triclinic TiLi2GeO5 (P1, #1) by HSE06 -> computed min. direct gap 5.57 eV